Computed values

SrMn(CO3)2 (R-3) | r2SCAN+U | volume of the conventional unit cell (hexagonal axes, 30 atoms): 364.2 Å³
Ag₄TeSe₂ (P1) | r2SCAN+rVV10 | cell volume (Z = 2): 313.0 Å³ | volume per atom: 22.36 Å³